Q: What does DFT-r2SCAN give for GaNbO8Zr2 in I-42m, #121?
A: The hydrostatic piezoelectric strain constant is 0.0 pC/N, the highest piezoelectric charge constant in shear is 156.1 pC/N and the highest piezoelectric coupling k² for thickness-shear vibration is 56.1 %.